Computed values

formula	space group	method	real part of the dielectric function at 633 nm	ε2 at 633 nm
Rh2TiAl	Fm-3m	r2SCAN	14	18
trigonal Ti₂C	R-3m	r2SCAN	0.20	14
Hf3Zr3IrBi2	P-62m	r2SCAN	2.0	24
tetragonal MgPt₄Zn₈	I4/mmm	r2SCAN	-9.6	8.2
Sr2Pd6GaGe	C2/m	r2SCAN	1.9	17
orthorhombic Ca₃Pt₂Sn₇	Cmmm	r2SCAN	-5.9	18
tetragonal Pd₄Pt₄Bi	I4/mmm	r2SCAN	-16	26
tetragonal Ni₆GeAs	P4/mmm	r2SCAN	-15	27
orthorhombic CuAlTiS₄	Imma	r2SCAN	4.2	8.9
monoclinic Sr₂Ag₃In	Cm	r2SCAN	-8.0	15
tetragonal ErRh₂Ge₂	I4/mmm	r2SCAN	-0.69	16
orthorhombic Ba₃Mg₄Ga₄	Immm	r2SCAN	0.55	24